Compound & Symmetry & Case & Theory & Remark & Result \\
\hline
Y4Zn & C2/m & - & r²SCAN & - & d ln M/d ln V 0.21; bulk modulus 44.3 GPa \\
titanium germanide Ti$_{5}$Ge$_{3}$ & P6$_{3}$/mcm, No. 193 & - & r²SCAN & - & mean Bader atomic volume of titanium 11.9 Å³; mean Bader atomic volume of germanium 22.8 Å³ \\
Co$_{2}$(TeO$_{3}$)Cl$_{2}$ & P2$_{1}$/m, No. 11 & - & r2SCAN+U+rVV10 & - & Curie–Weiss θ -57 K \\
Ba4PI2Br & P2/m & - & r2SCAN+rVV10 & - & V$_{zz}$(P) -0.75 ×10²¹ V/m²; quadrupole asymmetry parameter for phosphorus 0.21; V$_{zz}$(Br) -1.30 ×10²¹ V/m²; quadrupole asymmetry parameter for bromine 0.43; size of the Br NMR quadrupolar coupling C$_{Q}$ 9.74 MHz; highest NQR transition frequency for Br 5.01 MHz \\
potassium lutetium oxide KLuO$_{2}$ & R$\bar{3}$m, No. 166 & - & B3LYP & - & lowest optical-branch frequency at the BZ center (negative for an imaginary mode) 97.68 cm⁻¹ \\
Ca$_{2}$P$_{2}$O$_{7}$·2H$_{2}$O & P$\bar{1}$, No. 2 & - & r²SCAN & - & root-mean-square displacement of Ca along one axis at 298 K 0.092 angstrom; root-mean-square displacement of H along one axis at 298 K 0.168 angstrom; root-mean-square displacement of P along one axis at 298 K 0.080 angstrom; root-mean-square displacement of O along one axis at 298 K 0.108 angstrom \\
yttrium nickel silicide Y$_{3}$Ni$_{4}$Si$_{4}$ & Immm, No. 71 & - & r²SCAN & - & unscreened Drude ħω_p 2.79 eV; minimum unscreened plasma energy over polarizations 2.41 eV; energy of the lowest plasmon mode 16.54 eV; α$_{s}$ (opaque sample) 51 %; visible transmittance T$_{vis}$ at a film thickness of 10 nm 27 %; width of the photon-energy range with hyperbolic dispersion 0.00 eV \\
BiAlTeO6 & P-31c & - & r²SCAN & - & root-mean-square displacement of Bi along one axis at 0 K 0.032 angstrom; root-mean-square displacement of Al along one axis at 0 K 0.044 angstrom; root-mean-square displacement of Te along one axis at 0 K 0.028 angstrom; root-mean-square displacement of O along one axis at 0 K 0.054 angstrom \\
potassium europium bromide K$_{6}$EuBr$_{8}$ & Fm$\bar{3}$m, No. 225 & - & r2SCAN+rVV10 & - & energy separation to the next valence band of the same spin 0.00 eV \\
cesium potassium mercury chloride Cs$_{3}$K$_{3}$HgCl$_{8}$ & R$\bar{3}$m, No. 166 & - & r2SCAN+rVV10 & - & effective mass of electrons in the (001) plane 0.84 m₀; m$_{e}$* along c 0.95 m₀ \\
CuPt-ordered GaAlAs2 & R3m & (01-15) surface & r²SCAN & may be polar & γ$_{surf}$ 1.1 J/m^2 \\
HfFeIr4Zn2 & P4/mmm & - & r²SCAN & - & mean net atomic charge of Hf from Bader analysis 1.84 e; mean net atomic charge of Fe from Bader analysis 0.87 e; mean net atomic charge of Ir from Bader analysis -0.94 e; mean net atomic charge of Zn from Bader analysis 0.53 e \\
cubic BaF$_{2}$(110) on tetragonal LuPO$_{4}$(100) & - & - & r2SCAN+rVV10 & - & work of separation 0.924 J/m^2; minimum distance across the interface d$_{min}$ 2.12 angstrom; interface dipole (ID) -2.34 eV \\
BaY2Si2O7F2 & P-1 & Al on Si's site, site 2i at 0.27 0.93 0.22 & r2SCAN with HSE06 band edges & further charges may be stable & (-/0) level relative to the valence band maximum 1.45 eV; (-/0) level's depth below the conduction band minimum 5.48 eV \\
magnesium zinc nitride Mg$_{2}$ZnN$_{2}$ & I4/mmm, No. 139 & - & r²SCAN & - & electron Fröhlich coupling constant 0.757; e⁻ polaron binding energy 53 meV; electron effective mass including polaronic renormalisation 0.49 m₀; Frohlich coupling strength for holes 1.42; E$_{bind}$ of the hole polaron 101 meV \\
BiSbTe$_{3}$ & R3m, No. 160 & Sb vacancy ($\mathrm{V_{Sb}}$) & HSE & further charges may be stable & (3-/+) level relative to the valence band maximum 0.10 eV; (3-/+) level's depth below the conduction band minimum 0.54 eV \\